Calculated properties

crystal; space group; theory; direction-averaged ρλ [10⁻¹⁶ Ω m²]; in-plane ρ_0 × λ (⊥ c) [10⁻¹⁶ Ω m²]; ρ × λ parallel to the c axis [10⁻¹⁶ Ω m²]; isotropic Poisson ratio (VRH); polycrystalline longitudinal elastic wave velocity v_l [km/s]; aggregate shear-wave velocity V_S [km/s]
ZrHfCO; No. 123; PBEsol; 8.398; 8.722; 7.817; 0.267; 6.396; 3.607
TaTiSi2; No. 166; r2SCAN; 11.80; 11.50; 12.48; 0.330; 5.441; 2.740
AlB2-type VB2; -; PBEsol; 7.062; 7.531; 6.279; 0.167; 11.07; 6.996
AlCuAgTa; No. 99; PBEsol; 14.69; 12.65; 21.68; 0.304; 4.869; 2.583